Compound & Symmetry & System & Functional & Result \\
\hline
(110)-oriented tetragonal Mg$_{4}$ScRh$_{5}$ surface & P4/mmm, #123 & 6.6 Å film & rMS-RPBEl & D(E) averaged from about 0.2 eV below to about 0.2 eV above E$_{F}$ 0.778 states/eV per atom \\
tetragonal PtAu$_{3}$ & P4/mmm, #123 & spin-orbit: if heavy & Eliashberg theory (on r2SCAN's linear response, with PBEsol's spin-orbit correction) & isotropic Eliashberg T$_{c}$ (r2SCAN, SOC-corrected where applicable) 0.0 K; T$_{c}$ (anisotropic Eliashberg, r2SCAN, any SOC correction included) 0.0 K; electron-phonon interaction constant λ 0.25; electron-phonon-coupling-weighted log-average phonon energy 8.0 meV; linear specific heat coefficient γ$_{el}$ (r2SCAN, incl. any SOC correction) 5.21 mJ/(mol K²); λ⟨ω²⟩ (r2SCAN, with any SOC correction) 26 meV² \\
CuZn2AlSe4 & I-42m & at 600 K & DFT-r2SCAN & lattice thermal conductivity κ$_{L}$ of an individual 100 nm crystallite along the a axis 2.1 W/m-K; lattice contribution to the thermal conductivity along b within one grain of size 100 nm 2.1 W/m-K; lattice thermal conductivity along the c axis within a single 100 nm grain 2.2 W/m-K \\
tetragonal Ag$_{2}$GaBO$_{4}$ & I$\bar{4}$, #82 & - & DFT-r2SCAN & V/N 11.2 Å^3/atom \\